Computed values

* FeSr3Na3As4 in P63mc: r2SCANh r2SCANh band gap 1.51 eV, ΔE_g (smallest vertical gap minus band gap, r²SCANh) 0.04 eV
* CuOHF in Pna21: r2SCANh r2SCANh band gap 2.60 eV, ΔE_g (smallest vertical gap minus band gap, r²SCANh) 0.22 eV